Simulation summary

Formula, Symmetry, Case, Functional, Remark, Result
NiLaP, "I41md, #109", lattice parameters set to LaNiAs values, LDA, -, D(E) averaged from about 0.2 eV below to about 0.2 eV above EF 0.515 states/eV per atom
AlGaLi2Te4, "I-4, #82", -, HSE06, -, calculated min. direct gap 2.95 eV; calculated Eg^SOC 2.25 eV; calculated lowest direct energy gap with spin–orbit effects 2.69 eV
CrVO4-type InPO4, -, T = 600 K, r²SCAN, -, median heat-carrier MFP 22 nm; median group velocity of heat-carrying phonons 3.2 km s⁻¹; thermal-conductivity-weighted median phonon lifetime 6.1 ps
CuPN2, "I-42d, #122", Mg atom occupying a Cu lattice site, HSE06, -, (0/+) level relative to the valence band maximum 3.23 eV; (0/+) level's depth below the conduction band minimum 0.05 eV
TbUSe4, C2/m, -, r²SCAN+rVV10 shifted to the HSE06 gap, -, long-wavelength index of refraction 2.72; clamped-ion dielectric permittivity ε(∞) 7.42; index of refraction n for 589 nm light 3.41; long-wavelength Δn 0.366; Δn(589 nm) 0.772; photon energy at which the direct absorption coefficient reaches 1 μm⁻¹ 1.85 eV
Pb4AuRb3, "Pmmn, #59", -, r²SCAN, -, shear modulus G 7 GPa; Young's modulus 18 GPa
BiIn2GaS6, C2/c, -, HSE06, -, calculated Eg 2.20 eV
a-Al0.57Si0.26B0.17O1.63, -, -, r²SCAN+rVV10, a learned potential made the glass, density 2.666 g cm⁻³; Young's modulus 99.385 GPa; mean cationic coordination number ⟨CN⟩ 4.132; mean bond length ⟨d⟩ 1.708 Å; E_form -2.999 eV/atom
Ag12GaSn3, P4/mmm, -, r²SCAN, -, elastic modulus c11 107 GPa; elastic modulus c12 80.3 GPa; elastic modulus c13 82.7 GPa; elastic modulus c33 106 GPa; elastic modulus c44 30.7 GPa; elastic modulus c66 30.3 GPa
AlMn2Mo, -, "(110)-oriented film, t ≈ 8 Å, outermost Al atoms replaced with Ga", LDA, -, magnetization M 0.48 Bohr magnetons per atom
YPdZn, Pnma, -, r²SCAN, -, principal EFG component Vzz at the Y site 3.98 ×10²¹ V/m²; asymmetry parameter of the electric field gradient at Y 0.15; principal EFG component Vzz at the Zn site -2.90 ×10²¹ V/m²; asymmetry parameter of the electric field gradient at Zn 0.21; Zn quadrupolar coupling constant CQ (absolute value) 8.57 MHz; frequency of the uppermost Zn NQR line 2.55 MHz
NbTiGeC, "P63mc, #186", -, PET-MAD-S 1.6 (machine-learned potential), -, G_VRH 94.18 GPa; VRH Young's modulus 234.4 GPa; c11 256.8 GPa; c12 90.78 GPa; c13 112.7 GPa; c33 229.8 GPa
ZnTmCsTe3, "Cmcm, #63", "Zr atom occupying a Tm lattice site, at the chemical potential limit most favorable to the defect", r²SCAN+rVV10 with HSE06 band edges, -, formation energy E_f of the defect with charge +1 for a Fermi level at the top of the valence band -0.75 eV; formation energy E_f of the defect with charge 0 for a Fermi level at the top of the valence band 0.39 eV; formation energy E_f of the defect with charge -1 for a Fermi level at the top of the valence band 2.24 eV
Mo3Tb2Si4, "P21/c, #14", -, r²SCAN, -, bulk modulus 164 GPa
Ba2AsF7, C2/c, -, r²SCAN, -, electron m* (∥ b) 1.8 m0; effective electron mass at 5° to the c direction 3.4 m0; effective mass of electrons at an angle of 5° to the normal of the (100) plane 12 m0
NiNb2Ge2, "C2/m, #12", -, r²SCAN, -, bare intraband plasma frequency ħω_p 2.22 eV; minimum Drude plasma frequency over polarization directions 2.13 eV; lowest volume plasmon energy Ep 19.77 eV; solar absorptance αs (opaque) 45 %; luminous transmittance of a 10 nm thick film 22 %; width of the hyperbolic region 0.00 eV